* Zn₄AgRh₃ (P4/mmm): r2SCAN meta-GGA hull distance 0.0 meV/atom, cohesive energy (E_coh) 3.53 eV atom⁻¹, DOS(E_F) 0.22 per eV per atom, γ_band 4.16 mJ/(mol K²), ρ 10.27 g/cc
* CrP₂S₇ (C2): r²SCAN+rVV10 hull distance 80 meV/atom, cohesive energy (E_coh) 3.61 eV atom⁻¹, DOS(E_F) 0.43 per eV per atom, γ_band 10.2 mJ/(mol K²), ρ 2.31 g/cc
* Al₂Zn₉Ca₃ (Immm): r2SCAN meta-GGA hull distance 18 meV/atom, cohesive energy (E_coh) 2.19 eV atom⁻¹, DOS(E_F) 0.38 per eV per atom, γ_band 12.5 mJ/(mol K²), ρ 4.95 g/cc
* La3CoSb (Pm-3m): r²SCAN+rVV10 hull distance 106 meV/atom, cohesive energy (E_coh) 4.67 eV atom⁻¹, DOS(E_F) 0.64 per eV per atom, γ_band 7.60 mJ/(mol K²), ρ 6.90 g/cc, ΔH_f (incl. SOC) -0.574 eV atom⁻¹
* Pt₂NiCo (Pmmm): r2SCAN meta-GGA hull distance 4 meV/atom, cohesive energy (E_coh) 5.32 eV atom⁻¹, DOS(E_F) 0.89 per eV per atom, γ_band 8.36 mJ/(mol K²), ρ 15.91 g/cc, ΔH_f (incl. SOC) -0.126 eV atom⁻¹
* In₂AuMg₅ (Pbam): r2SCAN meta-GGA hull distance 39 meV/atom, cohesive energy (E_coh) 2.34 eV atom⁻¹, DOS(E_F) 0.35 per eV per atom, γ_band 6.56 mJ/(mol K²), ρ 5.37 g/cc, ΔH_f (incl. SOC) -0.251 eV atom⁻¹
* AlAg₃Sr₃ (C2/m): r2SCAN meta-GGA hull distance 24 meV/atom, cohesive energy (E_coh) 2.78 eV atom⁻¹, DOS(E_F) 0.63 per eV per atom, γ_band 10.36 mJ/(mol K²), ρ 5.00 g/cc
* BiLa₆Sb₂As₃ (C2/m): r²SCAN+rVV10 hull distance 19 meV/atom, cohesive energy (E_coh) 5.18 eV atom⁻¹, DOS(E_F) 0.07 per eV per atom, γ_band 1.9 mJ/(mol K²), ρ 6.48 g/cc, ΔH_f (incl. SOC) -1.626 eV atom⁻¹
* Sc2AuAl2 (P4/mbm): r2SCAN meta-GGA hull distance 57 meV/atom, cohesive energy (E_coh) 4.36 eV atom⁻¹, DOS(E_F) 0.64 per eV per atom, γ_band 7.55 mJ/(mol K²), ρ 5.91 g/cc, ΔH_f (incl. SOC) -0.649 eV atom⁻¹
* Pt₈V₂Ta (C2/m): r2SCAN meta-GGA hull distance 36 meV/atom, cohesive energy (E_coh) 6.31 eV atom⁻¹, DOS(E_F) 0.77 per eV per atom, γ_band 20.0 mJ/(mol K²), ρ 18.46 g/cc, ΔH_f (incl. SOC) -0.586 eV atom⁻¹
* Al₃Au₂Ba (C2/m): r2SCAN meta-GGA hull distance 57 meV/atom, cohesive energy (E_coh) 3.83 eV atom⁻¹, DOS(E_F) 0.35 per eV per atom, γ_band 4.98 mJ/(mol K²), ρ 7.59 g/cc, ΔH_f (incl. SOC) -0.581 eV atom⁻¹
* LaAsSe (I4/mmm): r²SCAN+rVV10 hull distance 64 meV/atom, cohesive energy (E_coh) 5.08 eV atom⁻¹, DOS(E_F) 0.14 per eV per atom, γ_band 1.02 mJ/(mol K²), ρ 6.45 g/cc
* In₂Au₄La₃ (C2/m): r2SCAN meta-GGA hull distance 22 meV/atom, cohesive energy (E_coh) 4.21 eV atom⁻¹, DOS(E_F) 0.65 per eV per atom, γ_band 13.77 mJ/(mol K²), ρ 10.51 g/cc, ΔH_f (incl. SOC) -0.872 eV atom⁻¹
* Ga₄CuIr₃ (I4/mmm): r2SCAN meta-GGA hull distance 91 meV/atom, cohesive energy (E_coh) 4.92 eV atom⁻¹, DOS(E_F) 0.20 per eV per atom, γ_band 3.76 mJ/(mol K²), ρ 13.79 g/cc, ΔH_f (incl. SOC) -0.317 eV atom⁻¹
* PuCe₃Rb₃S₈ (R3̄m): r²SCAN+rVV10 hull distance 13 meV/atom, cohesive energy (E_coh) 4.99 eV atom⁻¹, DOS(E_F) 1.02 per eV per atom, γ_band 36.0 mJ/(mol K²), ρ 4.25 g/cc
* Ba₅P (C2/m): r2SCAN meta-GGA hull distance 73 meV/atom, cohesive energy (E_coh) 2.71 eV atom⁻¹, DOS(E_F) 0.71 per eV per atom, γ_band 10.08 mJ/(mol K²), ρ 3.75 g/cc
* IrBa₃C₄ (C2/m): r2SCAN meta-GGA hull distance 0.0 meV/atom, cohesive energy (E_coh) 5.70 eV atom⁻¹, DOS(E_F) 0.35 per eV per atom, γ_band 6.64 mJ/(mol K²), ρ 6.17 g/cc, ΔH_f (incl. SOC) -0.228 eV atom⁻¹
* FeNiSb6 (C2/m): r2SCAN meta-GGA hull distance 0.0 meV/atom, cohesive energy (E_coh) 3.15 eV atom⁻¹, DOS(E_F) 0.003 per eV per atom, γ_band 0.064 mJ/(mol K²), ρ 7.45 g/cc, ΔH_f (incl. SOC) -0.073 eV atom⁻¹ [experiment: Fe0.5Ni0.5Sb3 (alloy, skutterudite, Im-3): density 7.47 g/cm³ (298 K, X-ray density)]
* InAuPtSc (F4̄3m): r2SCAN meta-GGA hull distance 55 meV/atom, cohesive energy (E_coh) 4.72 eV atom⁻¹, DOS(E_F) 0.45 per eV per atom, γ_band 4.20 mJ/(mol K²), ρ 12.51 g/cc, ΔH_f (incl. SOC) -0.822 eV atom⁻¹
* CoScGe₃ (Cmmm): r2SCAN meta-GGA hull distance 39 meV/atom, cohesive energy (E_coh) 4.46 eV atom⁻¹, DOS(E_F) 0.50 per eV per atom, γ_band 5.95 mJ/(mol K²), ρ 6.38 g/cc
* IrNb₂Ti₈ (C2/m): r2SCAN meta-GGA hull distance 22 meV/atom, cohesive energy (E_coh) 5.42 eV atom⁻¹, DOS(E_F) 1.04 per eV per atom, γ_band 27.0 mJ/(mol K²), ρ 6.81 g/cc, ΔH_f (incl. SOC) -0.201 eV atom⁻¹
* In₆CuLa (P4/mmm): r2SCAN meta-GGA hull distance 65 meV/atom, cohesive energy (E_coh) 3.04 eV atom⁻¹, DOS(E_F) 0.29 per eV per atom, γ_band 5.36 mJ/(mol K²), ρ 7.36 g/cc
* Nb₃RhS₆ (P6₃22): r2SCAN meta-GGA hull distance 0.0 meV/atom, cohesive energy (E_coh) 5.44 eV atom⁻¹, DOS(E_F) 0.29 per eV per atom, γ_band 6.9 mJ/(mol K²), ρ 5.46 g/cc
* AuCu₆Pt₅ (Cmmm): r2SCAN meta-GGA hull distance 19 meV/atom, cohesive energy (E_coh) 4.75 eV atom⁻¹, DOS(E_F) 0.49 per eV per atom, γ_band 13.8 mJ/(mol K²), ρ 15.78 g/cc, ΔH_f (incl. SOC) -0.138 eV atom⁻¹